Computed values

formula	space group	system	method	result
FeTi3S6	P-31c	(11-20) surface, ending in S (out of 3 S) over 2 S (out of 3 S), FeTi3, 3 S, 3 S and FeTi3	r²SCAN	on-site magnetic moment μ of the outermost Fe atoms 3.03 Bohr magnetons
SrRuO3	I4/mcm	(101) surface, ending in half a plane of Ru over O	r²SCAN	on-site magnetic moment μ of the outermost Ru atoms 0.46 Bohr magnetons
U2Mo3Si4	P21/c	(001) surface, ending in half a plane of Mo over 2 Si, U, Mo, U, 2 Si, 2 Mo and 2 Si	r²SCAN	on-site magnetic moment μ of the outermost U atoms 2.32 Bohr magnetons; on-site magnetic moment μ of the outermost Mo atoms 0.20 Bohr magnetons